Task: estimate the MACE-MPA-0 (machine-learned potential) result for Ti2Cr2C3 [C2/m, monoclinic].
Answer: bulk modulus 191 GPa